Calculated properties

AgNbO3 (space group C2/m, #12); HSE06+BSE; Eb^exc of the direct-exciton ground state 0.564 eV; reflectivity at 589 nm 16.19 %; optical constant n at 589 nm 2.347
Xe (space group P63/mmc, #194); HSE06+BSE; Eb^exc of the direct-exciton ground state 1.554 eV; excitation energy of the lowest-lying bright excitonic state 5.828 eV; RI at 589 nm (incl. excitons) 1.602 [experiment: Xe (solid, Fm-3m): exciton binding energy 1.02 eV (depends on the exciton model applied), refractive index 1.443 (at 546.1 nm, solid at the triple point)]
ScGaNb2O8 (space group P-1, #2), +4.5% biaxial strain in the (010) plane; HSE06+BSE; Eb^exc of the direct-exciton ground state 0.449 eV; RI at 589 nm (incl. excitons) 2.377
ScHfTaO6 (space group P-31c, #163), -2.25% biaxial strain in the (0001) plane, other dimensions held; HSE06+BSE; Eb^exc of the direct-exciton ground state 0.568 eV; excitation energy of the lowest-lying bright excitonic state 4.928 eV; RI at 589 nm (incl. excitons) 2.254
RbK2LaI6 (space group R3, #146); HSE06+BSE (remark: doubtful); Eb^exc of the direct-exciton ground state 1.629 eV; excitation energy of the lowest-lying bright excitonic state 3.177 eV; RI at 589 nm (incl. excitons) 1.956
nitronium nitrate (N2O5) (space group P63/mmc, #194), at 2 GPa; G0W0+BSE (remark: doubtful: the reference from which the result counts may be unsound); Eb^exc of the direct-exciton ground state 1.830 eV
AlNbO4 (space group F-43m, #216); HSE06+BSE; Eb^exc of the direct-exciton ground state 2.928 eV; excitation energy of the lowest-lying bright excitonic state 4.158 eV; RI at 589 nm (incl. excitons) 1.611
NaScSeTe (space group I212121); HSE06+BSE; Eb^exc of the direct-exciton ground state 0.457 eV; excitation energy of the lowest-lying bright excitonic state 2.522 eV